With r²SCAN+rVV10, we obtain for tetragonal Li<sub>2</sub>CdSiSe<sub>4</sub> (#82) a density of 4.08 g/cm³, an energy above competing phases of 7 meV/atom and a cohesive energy of 3.47 eV/atom.
Calculations on tetragonal TlCu<sub>2</sub>S<sub>2</sub> (thallium copper sulfide) (#139) with r2SCAN yield a density of 6.83 g/cm³, an energy above competing phases of -12 meV/atom, a cohesive energy of 3.51 eV/atom and a states at Fermi level of 0.51 per eV per atom.
With r2SCAN, we obtain for Si12C13P (I-4) a density of 3.27 g/cm³, an energy above competing phases of 44 meV/atom, a cohesive energy of 6.32 eV/atom and a states at Fermi level of 0.07 per eV per atom.
Calculations on monoclinic Ba<sub>3</sub>Bi<sub>2</sub>Se<sub>6</sub> (barium bismuth selenide) (#12) with r²SCAN+rVV10 yield a density of 5.99 g/cm³, an energy above competing phases of 50 meV/atom and a cohesive energy of 4.03 eV/atom.
Calculations on a-Fe<sub>0.7</sub>Mo<sub>0.12</sub>B<sub>0.18</sub> with r2SCAN (remark: a learned potential made the glass) yield a density of 7.796 g/cm³, a mean coordination of 12.355, a mean bond length of 2.521 Å and a formation energy of 0.090 eV/atom.
Calculations on MgPd2Ga5 (Immm) with r2SCAN (remark: elastically unstable) yield a density of 7.19 g/cm³.
Calculations on orthorhombic ZnMnGeO<sub>4</sub> (#62) with r²SCAN+U yield a density of 5.19 g/cm³ and an energy above competing phases of 23 meV/atom.
Calculations on Co4Ni3Pd (Amm2) with r2SCAN yield a density of 9.53 g/cm³, an energy above competing phases of 45 meV/atom, a cohesive energy of 4.60 eV/atom and a states at Fermi level of 0.57 per eV per atom.
Calculations on amorphous Al40Hf37Si23 oxide with r²SCAN+rVV10 (remark: a learned potential made the glass) yield a density of 5.572 g/cm³, a Young's modulus of 121.253 GPa, a mean coordination of the cations of 5.019, a mean bond length of 1.915 Å and a formation energy of -3.330 eV/atom.
With r2SCAN, we obtain for orthorhombic CsTi<sub>3</sub>O<sub>6</sub> (cesium titanium oxide) (#71) a density of 4.19 g/cm³, an energy above competing phases of -10 meV/atom, a cohesive energy of 6.30 eV/atom and a states at Fermi level of 0.37 per eV per atom.
Calculations on monoclinic CuTa<sub>2</sub>O<sub>6</sub> (copper tantalum oxide) (#14) with r2SCAN yield a density of 8.43 g/cm³, an energy above competing phases of 27 meV/atom and a cohesive energy of 6.64 eV/atom.
With r2SCAN, we obtain for monoclinic GaSi<sub>3</sub>N<sub>5</sub> (#4) a density of 3.82 g/cm³, an energy above competing phases of 89 meV/atom and a cohesive energy of 5.59 eV/atom.
Calculations on rhombohedral LiMgHf<sub>2</sub>B<sub>5</sub> (lithium magnesium hafnium boride) (#160) with r2SCAN yield a density of 6.95 g/cm³, an energy above competing phases of 20 meV/atom, a cohesive energy of 5.97 eV/atom and a states at Fermi level of 0.11 per eV per atom.
Calculations on monoclinic BaIn<sub>4</sub>Te<sub>7</sub> (barium indium telluride) (#7) with r²SCAN+rVV10 yield a density of 5.48 g/cm³, an energy above competing phases of 39 meV/atom and a cohesive energy of 3.22 eV/atom.
With r2SCAN, we obtain for orthorhombic SmTiO<sub>2</sub>N (#31) a density of 6.87 g/cm³.
Calculations on trigonal KHf<sub>2</sub>N<sub>3</sub> (potassium hafnium nitride) (#164) with r2SCAN yield a density of 8.76 g/cm³, an energy above competing phases of -135 meV/atom and a cohesive energy of 6.30 eV/atom.